BaPbZr2O6 (space group Amm2, orthorhombic), lattice fixed to that of BaPbTi2O6 / r2SCAN / hole mass (harmonic mean over directions): 0.871 m_e
Cu2Ge (space group Pnma, orthorhombic) / r2SCAN / resistivity times mean free path along worst axis: 12.9 ×10⁻¹⁶ Ω m²